First-principles data

Within PBEsol, NbRu<sub>2</sub>Pt [P4/mmm] is found to have a formation enthalpy of -0.4 eV/atom.
Within r²SCAN+rVV10, RbCdSnBr6 [P-31c] is found to have a mean atomic volume of 36 Å³ per atom.
Na2HgMnCl6 [R3] was studied in PBEsol, where its net spin moment equals 0.5 μB/atom.
Within r²SCAN+rVV10, In<sub>15</sub>Sb<sub>5</sub>Se<sub>80</sub> glass (remark: a learned potential made the glass; its conductivities tend to be high) is found to have a Cahill-Pohl minimum thermal conductivity at 300 K of 0.28 W m-1 K-1, a high-temperature limit of the Cahill-Pohl minimum thermal conductivity of 0.29 W m-1 K-1, a longitudinal acoustic velocity of 2.35 km s⁻¹ and a transverse sound velocity v<sub>t</sub> of 1.26 km s⁻¹.
Within r2SCAN, Y2MgSe3 [I4/mmm] is found to have a NN Mg–Se separation of 2.70 Å and a NN Y–Se separation of 2.84 Å.
Mn<sub>2</sub>O<sub>3</sub>(OH) [Pmc2<sub>1</sub>] was studied in r²SCAN+U, where its Mn 3d electron count per atom (filled states) equals 4.8, its mean energy of the filled manganese 3d states measured from the valence band edge equals -3.89 eV, its O 2p electron count per atom (filled states) equals 5.0, its mean energy of the filled oxygen 2p states measured from the valence band edge equals -3.56 eV, its H 1s electron count per atom (filled states) equals 0.3 and its mean energy of the filled hydrogen 1s states measured from the valence band edge equals -7.26 eV.
Within r²SCAN+U, Na<sub>3</sub>Mg<sub>2</sub>CoO<sub>6</sub> [C2/m] is found to have a Mg-site V<sub>zz</sub> of 0.92 ×10²¹ V/m², an asymmetry parameter of the electric field gradient at Mg of 0.11, a Mg NQCC (absolute value) of 4.41 MHz, a highest Mg NQR frequency of 1.32 MHz, a Co-site V<sub>zz</sub> of 17.4 ×10²¹ V/m² and an asymmetry parameter of the electric field gradient at Co of 0.14.
Within r2SCAN, KRhO<sub>2</sub> [R-3m] is found to have an O-site V<sub>zz</sub> of -5.45 ×10²¹ V/m², an asymmetry parameter of the electric field gradient at O of 0.00, an O NQCC (absolute value) of 3.37 MHz and a highest O NQR frequency of 1.01 MHz.
Within r2SCAN, Ti<sub>3</sub>Ni<sub>2</sub>Al<sub>3</sub> [P-62m] is found to have a Ti 3d partial density of states at the Fermi level per eV per Ti atom of 1.14, a Ni 3d partial density of states at the Fermi level per eV per Ni atom of 0.61 and an Al 3p partial density of states at the Fermi level per eV per Al atom of 0.22.
Within r2SCAN, La<sub>2</sub>ScIn<sub>2</sub> [P4/mbm] is found to have an In–In nearest-neighbor distance of 3.03 Å, a NN Sc–In separation of 3.15 Å and a NN La–In separation of 3.31 Å.
AlPS<sub>3</sub>Se [P1] was studied in PBEsol, where its lowest zone-centre optic mode frequency (negative when imaginary) equals 76.12 1/cm, its ε<sub>∞</sub> (isotropic average) equals 5.876 and its polarization-averaged long-wavelength refractive index equals 2.424.
Within r2SCAN, MgIr<sub>2</sub>In<sub>4</sub> [R-3m] is found to have a total DOS at the Fermi energy calculated with SOC of 0.41 per eV per atom.
Within HSE06, Ti<sub>6</sub>CSb [R-3] is found to have a mean atomic volume of 16 Å³ per atom.
a (100)-oriented HgZn<sub>4</sub>S<sub>4</sub>Se surface [Imm2] (7.8 Å film) was studied in HSE06, where its calculated minimum direct energy gap equals 2.488 eV.
Within HSE06, the C–B complex (CSi–BSi) in β-silicon nitride [P6<sub>3</sub>/m] (remark: some electrons of B_Si–C_Si(-4) may be the host's own; B_Si–C_Si(-4) may not be converged) is found to have a (3-/4-) level relative to the valence band maximum of 5.34 eV and a (3-/4-) level's depth below the conduction band minimum of 0.44 eV.
LaSc<sub>4</sub>Zn<sub>5</sub> [P4/mmm] was studied in r2SCAN, where its La 5d electron count per atom (filled states) equals 2.8, its occupied La 5d band center relative to the Fermi level equals -1.60 eV, its La 4f electron count per atom (filled states) equals 0.2, its occupied La 4f band center relative to the Fermi level equals -0.93 eV, its Sc 3d electron count per atom (filled states) equals 2.1 and its occupied Sc 3d band center relative to the Fermi level equals -1.55 eV.
Within r2SCAN, Mg<sub>8</sub>NbPd<sub>40</sub>Sb<sub>7</sub> [I4/mmm] is found to have a K<sub>0</sub> of 141 GPa.
Within r2SCAN, Sr<sub>2</sub>Pd<sub>3</sub>Sb<sub>2</sub>As [Immm] is found to have a NN Pd–As separation of 2.46 Å, a NN Pd–Sb separation of 2.64 Å, a NN Sr–Pd separation of 3.22 Å and a NN Sr–As separation of 3.31 Å.
Within SCAN, K2Li2TiSe4 [C222] is found to have a calculated bandgap of 2.2 eV.
NaTmS<sub>2</sub> [R-3m] (at 600 K) was studied in r2SCAN, where its a-axis lattice thermal conductivity of a single 100 nm grain equals 2.2 W m-1 K-1, its phonon thermal conductivity in the b direction inside one 100 nm grain equals 2.2 W m-1 K-1 and its lattice thermal conductivity along the c axis within a single 100 nm grain equals 0.70 W m-1 K-1.
Within r²SCAN+rVV10, Cs<sub>2</sub>Ac<sub>2</sub>NpS<sub>6</sub> [C2/m] is found to have a DOS effective mass m<sub>d</sub>* of the conduction band of 8.0 m_0, an effective density of states in the conduction band at 300 K of 5.7e+20 cm⁻³, a separation between the lowest conduction band and the next one of the same spin of 0.00 eV, a separation between E<sub>c</sub>↑ and E<sub>c</sub>↓ of 0.62 eV, a hole mass of 5.8 m_0 and a valence band DOS mass of 6.6 m_0.
rock-salt GaTe [Fm-3m] (+6.75% shear strain between [001] and [110]) was studied in HSE06, where its lowest zone-centre optic mode frequency (negative when imaginary) equals 58.64 1/cm.
Na<sub>2</sub>CaPbCl<sub>8</sub> [P2/m] was studied in r²SCAN+rVV10 shifted to the HSE06 gap, where its long-wavelength refractive index equals 1.86, its electronic dielectric constant equals 3.44, its index of refraction at 589 nm equals 2.05, its long-wavelength birefringence equals 0.001, its Δn at 589 nm equals 0.256 and its threshold energy for direct absorption of 1 per micrometer equals 1.88 eV.
Within PBEsol, HfCo<sub>3</sub> [Pm-3m] is found to have a formation enthalpy of -0.2 eV/atom.